DFT results

[r²SCAN] KBaScF6 (F-43m): net magnetic moment = 0.00 μB/atom